Simulation summary

[r²SCAN + SOC] Ti3VCo2 (P4/mmm): V orbital moment for magnetization along the c axis = -0.019 μB, Co orbital moment for magnetization along the c axis = 0.038 μB, orbital moment μL of V for spins parallel to the a axis = -0.019 μB, orbital moment μL of Co for spins parallel to the a axis = 0.038 μB
[r²SCAN + SOC] NiVGe (P6₃/mmc, No. 194): orbital moment μL of V for spins parallel to the a axis = -0.015 μB
[r²SCAN + SOC] CrSnSe3 (R-3): Se orbital moment for magnetization along the c axis = 0.001 μB, orbital moment μL of Se for spins parallel to the a axis = 0.003 μB
[r²SCAN + SOC] Al₇Co₂Fe₂ (C2/m, No. 12): orbital moment μL of Co for b-axis magnetisation = 0.039 μB
[r²SCAN + SOC] V5Mn4Rh (P4/mmm): orbital moment μL of Rh for spins parallel to the a axis = 0.027 μB
[r²SCAN + SOC] AlCr₄Hf (F4̄3m, No. 216): orbital moment μL of Cr for spins parallel to the a axis = -0.029 μB, Cr orbital moment for magnetization along the c axis = -0.029 μB
[r²SCAN + SOC] CuCoSc₂ (P4/mmm, No. 123): Co orbital moment for magnetization along the c axis = 0.050 μB, orbital moment μL of Co for spins parallel to the a axis = 0.048 μB
[r²SCAN + SOC] Sn₄Co₄ScGe₂ (I4̄2m, No. 121): Co orbital moment for magnetization along the c axis = 0.013 μB, orbital moment μL of Sc for spins parallel to the a axis = -0.001 μB, orbital moment μL of Co for spins parallel to the a axis = 0.015 μB